DFT results

| compound | symmetry | functional | result |
|---|---|---|---|
| RbTaSBr4 | C2, monoclinic | r2SCAN+rVV10 | elastic constant (C44) 14.6 GPa; elastic constant (C55) 8.0 GPa; elastic constant (C66) 13.3 GPa; elastic constant (C15) 0.5 GPa; elastic constant (C25) 2.0 GPa; elastic constant (C35) -4.4 GPa |
| La2Te2S | Cmc2_1, orthorhombic | r2SCAN+rVV10 | elastic constant (C11) 85.5 GPa; elastic constant (C12) 41.6 GPa; elastic constant (C13) 37.4 GPa; elastic constant (C22) 75.6 GPa; elastic constant (C23) 41.9 GPa; elastic constant (C33) 62.0 GPa |
| ScTi3In3 | P63/m | r²SCAN | elastic constant (C11) 135 GPa; elastic constant (C12) 57.3 GPa; elastic constant (C13) 58.0 GPa; elastic constant (C33) 162 GPa; elastic constant (C44) 34.2 GPa |
| Sb2F13 | P-1, triclinic | r2SCAN+rVV10 | elastic constant (C24) -2.8 GPa; elastic constant (C25) -1.8 GPa; elastic constant (C26) 0.5 GPa; elastic constant (C34) 5.5 GPa; elastic constant (C35) -3.2 GPa; elastic constant (C36) -3.0 GPa |
| Sc4SbSe2S | P2/m | r²SCAN | elastic constant (C46) 23.0 GPa |
| La3Ni2As2N3 | I4/mmm, tetragonal | r²SCAN | elastic constant (C11) 208 GPa; elastic constant (C12) 80.1 GPa; elastic constant (C13) 95.6 GPa; elastic constant (C33) 292 GPa; elastic constant (C44) 75.5 GPa; elastic constant (C66) 56.3 GPa |
| Cu6GeSi | P4/mmm, tetragonal | r²SCAN | elastic constant (C11) 209 GPa; elastic constant (C12) 124 GPa; elastic constant (C13) 124 GPa; elastic constant (C33) 206 GPa; elastic constant (C44) 70.3 GPa; elastic constant (C66) 72.0 GPa |
| Co8Pt3 | C2/m | r²SCAN | elastic constant (C44) 138 GPa; elastic constant (C55) 82.9 GPa; elastic constant (C66) 128 GPa; elastic constant (C15) -37.4 GPa; elastic constant (C25) -2.9 GPa; elastic constant (C35) 40.9 GPa |